Calculated properties

Calculations on Ruddlesden-Popper Ba2SnO4 (I4/mmm) with DFT-r2SCAN yield a unit-cell volume of 232.3 Å³ and a number of formula units Z of 2.

With SevenNet-l3i5 (machine-learned potential), we obtain for orthorhombic Fe₂MnNi₆Pt₃ (Pmm2) a unit cell volume of 148.9 Å³ and a number of atoms in the cell of 12.

With DFT-PBEsol, we obtain for LuNiSi2 (Cmcm) a unit cell volume of 236.6 Å³ and a number of formula units Z of 4.

With DFT-r2SCAN, we obtain for trigonal PtSc₃Zn₂ (P3̄m1) a unit cell volume (Z = 1) of 108.4 Å³ and a volume per atom of 18.06 Å³.